Calculated properties

[DFT (r2SCAN)] La0.2Ca0.8Mg2Ni9 (R-3m, No. 166), statistically disordered mixed crystal: heat of formation = -0.14 eV/atom
[r²SCAN+rVV10] Sn3Ti5 (Pnma, No. 62), spin-restricted: heat of formation = -0.40 eV/atom
[DFT (r2SCAN)] Zr4NbC5 (I4/mmm): heat of formation = -0.93 eV/atom
[DFT (r2SCAN)] ordered Cd0.75Hg0.25Se0.25S0.75 (Imm2, No. 44): heat of formation = -0.63 eV/atom
[DFT (r2SCAN)] Hf3Ni2Pd2As4 (Pm): heat of formation = -0.81 eV/atom
[DFT (r2SCAN)] In4Y4La3 (Immm, No. 71): heat of formation = -0.45 eV/atom
[r²SCAN+U] BaCuS2O8 (P-1, No. 2): heat of formation = -1.91 eV/atom
[DFT (r2SCAN)] BaRhSn (P21/c): heat of formation = -0.68 eV/atom
[r²SCAN+rVV10] POCl3 (Pnma): heat of formation = -1.27 eV/atom; vs observed: POCl3 (phase not stated): formation enthalpy = -628.9 kJ/mol (298 K)
[DFT (r2SCAN)] Co4Fe8Ba3K3As12 (Cmmm, No. 65): heat of formation = -0.51 eV/atom
[DFT-PBEsol] In2Te (C2/m, No. 12): heat of formation = -0.16 eV/atom; vs observed: In2Te (phase not stated): formation enthalpy = -19 kcal/mol (298 K)
[DFT-PBEsol] Na2NiO2 (R-3m): heat of formation = -0.90 eV/atom
[r²SCAN+rVV10] AgRb2Br2Cl2 (Pmm2, No. 25): heat of formation = -1.43 eV/atom
[DFT (r2SCAN)] VRu2B (P21/m): heat of formation = -0.41 eV/atom
[r²SCAN+rVV10] PuCu2AgCl8 (P-1, No. 2): heat of formation = -1.29 eV/atom
[r²SCAN+D3(BJ)] W3Se5Te (Cm) (remark: doubtful: it includes the strain energy of another functional's geometry): heat of formation = -0.51 eV/atom